Calculated properties

Within r2SCAN, intermetallic Ti2ZnGa in P4/mmm is found to have a volume of the unit cell of 62.16 Å³ and a number of formula units Z of 1.
Within vdW-DF-cx, intermetallic MoW6Co in P-6m2 is found to have a volume of the unit cell of 122.9 Å³ and a number of atoms in the cell of 8.
Within r2SCAN, copper indium gallium oxide (Cu2InGaO4) in C2/m is found to have a volume of the unit cell of 196.3 Å³, a number of formula units Z of 2 and a volume per atom of 12.27 Å³.
Within SCAN+rVV10, gray selenium (Se) (remark: doubtful: it relaxed to a cell whose proportions differ from the given one's by over 8%) is found to have a volume of the unit cell (3 atoms) of 80.70 Å³.
Within r2SCAN, intermetallic YPdAg in Pmma is found to have a volume of the unit cell (Z = 2) of 128.7 Å³.
intermetallic Pd3Pt2Fe3 in R-3m was studied in MACE-MPA-0 (machine-learned potential) (remark: not the ground state), where its volume of the unit cell (hexagonal axes) equals 351.6 Å³, its number of atoms in the cell equals 24 and its volume per atom equals 14.65 Å³.
GaSnSbO6 in P42nm was studied in HSE06, where its volume of the unit cell (Z = 2) equals 200.5 Å³.
Within PET-OMAD-S (machine-learned potential), titanium molybdenum silicide (TiMoSi4) in C2/m is found to have a volume of the unit cell of 162.6 Å³ and a number of atoms in the cell of 12.
W3Ge2Si4 in Cm was studied in PBEsol, where its volume of the unit cell equals 249.8 Å³ and its number of atoms in the cell equals 18.
RbBe2BO3F2 in R32 was studied in r2SCAN, where its volume of the unit cell (hexagonal axes) equals 337.3 Å³, its number of formula units Z equals 3 and its volume per atom equals 12.49 Å³.
Within r²SCAN+rVV10, strontium nickel silicide (SrNiSi2) in R3m is found to have a volume of the unit cell (hexagonal axes) of 229.3 Å³ and a number of formula units Z of 3.
Within PET-OMAD-S+D3(BJ) (machine-learned potential), cesium thallium bismuth chloride (Cs2TlBiCl6) in Fm-3m is found to have a volume of the unit cell (40 atoms) of 1383 Å³.
Within r²SCAN+U, nickel orthotellurate in Ia-3 is found to have a volume of the unit cell of 861.6 Å³ and a number of atoms in the cell of 80.
Within revPBE, CsCl-type TiRu is found to have a volume of the unit cell (Z = 1) of 29.79 Å³.
Sr3Li4Si2 in C2/m was studied in r2SCAN, where its volume of the unit cell (18 atoms) equals 461.2 Å³.
Within PBE, CoNiGeSi in P21 is found to have a volume of the unit cell (8 atoms) of 95.56 Å³.
sodium scandium oxide (NaScO2) in P63/mmc was studied in PBEsol, where its volume of the unit cell (8 atoms) equals 93.72 Å³.
AlAsSnSe in P3m1 was studied in rVV10, where its volume of the unit cell (Z = 1) equals 112.0 Å³.
yttrium aluminum germanide (Y5AlGe2) in Cmcm was studied in r2SCAN, where its volume of the unit cell equals 833.0 Å³ and its number of atoms in the cell equals 32.
KTl3MnV2TeO12 in P1 was studied in r²SCAN+rVV10, where its volume of the unit cell (20 atoms) equals 314.6 Å³.
intermetallic Zr6PtGa2 in P-62m was studied in PBEsol, where its volume of the unit cell equals 180.3 Å³ and its number of atoms in the cell equals 9.
Within r2SCAN, rubidium tantalum palladium sulfide (Rb2TaPd3S6) in Fmmm is found to have a volume of the unit cell (Z = 8) of 2326 Å³.
RhCo11 in Pmm2 was studied in PBEsol, where its volume of the unit cell equals 128.2 Å³ and its number of formula units Z equals 1.
Within HSE06, Re3FeB4 in Pm is found to have a volume of the unit cell (8 atoms) of 77.04 Å³.
Within BEEF-vdW, Ca2As3PN8 in P1 is found to have a volume of the unit cell of 194.2 Å³ and a number of atoms in the cell of 14.
Within r2SCAN, intermetallic SrAuIn2 in Cmcm is found to have a volume of the unit cell (16 atoms) of 408.3 Å³ and a volume per atom of 25.52 Å³.
Within HSE06, Cu12Si3S8 in Fm-3m is found to have a volume of the unit cell of 2590 Å³ and a number of atoms in the cell of 92.
mercury tantalum sulfide (HgTaS2) in P63/mmc was studied in r2SCAN, where its volume of the unit cell (8 atoms) equals 180.6 Å³.
Al4AsSb3 in Pmm2 was studied in r2SCAN, where its volume of the unit cell (8 atoms) equals 221.6 Å³.
Within PET-MAD-S 1.6+D3(BJ) (machine-learned potential), arsenic pentafluoride in P63/mmc is found to have a volume of the unit cell of 166.4 Å³ and a number of formula units Z of 2.
ScIn3N4 in Pm-3m was studied in PBE, where its volume of the unit cell equals 101.7 Å³ and its number of formula units Z equals 1.
tin carbide (Sn9C) in R3m was studied in GFN1-xTB (tight binding), where its volume of the unit cell (hexagonal axes, 30 atoms) equals 882.0 Å³.